According to r2SCAN, a-Ni57.5Nb42.5 (remark: a learned potential made the glass; not converged) has a thermoelectric power at 300 K of 2.3 μV/K.
According to r2SCAN, non-crystalline Mo47N33W20 (remark: a learned potential made the glass; not converged) has a thermoelectric power at 300 K of -1.5 μV/K.